Calculated properties

Ca₇HfB₆O₁₈ (space group R-3, #148) by r2SCAN → net moment per formula unit 0.00 μB
In₂Cd₃Se₆ (space group R3, #146) by r2SCAN → total magnetic moment 0.00 μB per formula unit
UNCl (space group P4/nmm, #129) by PBEsol+U (remark: other calculations of this phase find no net moment) → magnetic moment 2.00 μB per formula unit
Tc₂AcGe₂ (space group I4/mmm, #139) by r2SCAN (remark: the magnetic order is undecided) → magnetic moment per formula unit 2.22 μB
NiCu₅Co₄ (space group P2/m, #10) by PBEsol (remark: another spin order may be lower) → net magnetic moment 6.94 μB per formula unit
InAuMgSe₂ (space group I4/mmm, #139) by r2SCAN+rVV10 → total spin moment 0.00 μB/formula unit
Rh₂Mn₂MgP₄ (space group P2₁/c, #14) by r2SCAN → total spin moment 0.00 μB per formula unit
CuYSi₂ (space group C2/m, #12) by r2SCAN → total magnetization per formula unit 0.00 μ_B
Cr₂Ba₂CsF₉ (space group C2, #5) by r2SCAN+U (remark: the magnetic order is undecided) → total magnetic moment per formula unit 8.00 μB
MoNbZrS₅ (space group P3, #143) by r2SCAN+rVV10 (remark: the magnetic order is undecided) → magnetic moment 0.00 μB per formula unit
Mg2MnSe3 (space group Imm2) by r2SCAN+rVV10 → magnetic moment 0.00 μB per formula unit
Sc2ZnAl (space group Fm-3m) by r2SCAN+rVV10 → total magnetic moment 0.00 μB per formula unit